Crystal; Symmetry; Case; Method; Remark; Surface formation energy [J m-2]
ordered In0.25Al0.75P; P63mc, no. 186; (21-30) surface; DFT-r2SCAN; -; 0.85
RuIr2Zn9; P-3m1, no. 164; (11-20) surface; DFT-r2SCAN; perhaps lowered by a distortion; 1.22
InGaTeSe; R3m; (01-18) surface; DFT-r2SCAN; perhaps lowered by a distortion; 0.40
ordered In0.125Ga0.875N; Cm, no. 8; (021) surface; DFT-r2SCAN; -; 1.74
UCu2Ge2; I4/mmm, no. 139; (100) surface, t_film = 6.0 Å; BEEF-vdW; doubtful: it includes the strain energy of another functional's geometry; 1.45
RbPbAt3; R3c, no. 161; (05-54) surface; r2SCAN+rVV10; -; 0.20
Li2Hf3N4; R-3m, no. 166; (0001) surface; DFT-r2SCAN; -; 0.38
Nb3W5; Im-3m; (321) surface; DFT-r2SCAN; -; 3.39